Computed values

[DFT (r2SCAN)] Ga4GeSb2Se (I-4): magnetic moment = 0.00 μB per formula unit
[hybrid DFT (HSE06)] scheelite-type W2BiNaO8 (I-4): net magnetic moment = 0.00 μB/formula unit
[DFT (r2SCAN)] InYBa2O5 (Ima2): net magnetic moment = 0.00 μB per formula unit
[DFT-PBEsol] LuCoPO (P4/nmm): net moment per formula unit = 0.43 μB